Simulation summary

Compound, Space group, Case, experiment, Functional, Remark, Result
DyRh3B2, P6/mmm, -, -, r2SCAN, 4f moments left out, net magnetization 0.00 μ_B/atom
SiO2, "P6422, hexagonal", +0.75% uniaxial strain along [1-100], unstrained SiO2 (phase not stated): band gap = 9.0 eV (300 K), HSE06@PBE, -, calculated energy band gap 7.44 eV
RbAuCl2, Pa-3, -, -, r2SCAN, -, E_form -1.30 eV/atom
potassium nickel fluoride (K3Ni4F12), "Im-3m, cubic", -, -, r2SCAN, -, E_form -2.50 eV/atom
Ni4Ga5Sn, P3m1, -, -, r2SCAN, -, net magnetization 0.00 μ_B/atom
Ca-La-Bi compound CaLaBi, "I4/mmm, tetragonal", -, -, r2SCAN+rVV10, -, atomic volume 33.2 Å³ per atom
MoI2F6, "Fmm2, orthorhombic", -, -, r2SCAN, -, integrated solar absorptance A_sol of an optically flat surface 70 %; plasmonic quality factor −ε1/ε2 at 633 nm 0.00; optical reflectance for 633 nm light 15 %; reflectance difference between polarizations at 633 nm 28 points
Cs2Cd3SnAs4, Ibam, -, -, HSE06, -, calculated minimum direct band gap 1.12 eV
SrRhHgH, P-6m2, -, -, "PBEsol, quasi-harmonic to first order", -, "mean linear thermal expansivity at 300 K calculated with the PBEsol functional 11.1 ppm/°C; average αL (PBEsol, 300–1000 K) 12.5 ppm/°C; average Grüneisen parameter at 300 K (PBEsol) 1.31; (∂P/∂T)_V at 300 K from PBEsol 2.53 MPa/K"
rubidium lithium magnesium iodide (RbLiMgI4), "I-4, tetragonal", element: Li, -, "a learned potential, harmonic, on a structure that the potential relaxed and DFT didn't", -, "minimum optical mode frequency at Γ from a machine-learning force field (MLFF, imaginary modes negative) 34 cm-1; MLIP highest zone-center phonon frequency without the non-analytical correction 281 cm-1; lowest phonon frequency at cell-doubling wavevectors from a machine-learning potential (negative if imaginary) 24 cm-1; largest imaginary phonon frequency from a machine-learning potential (given as negative, 0 if none) 0 cm-1; maximum phonon frequency (machine-learning potential) 310 cm-1; average phonon frequency from a machine-learning interatomic potential 114 cm-1"
antifluorite Mg2Ge, Fm-3m, -, -, r2SCAN, -, atomic volume 21.5 Å³ per atom
lanthanum cobalt germanide (LaCoGe2), "Cmcm, orthorhombic", -, -, "phonons alone in PBEsol, at 300 K", -, electron mean free path at 300 K 5.5 nm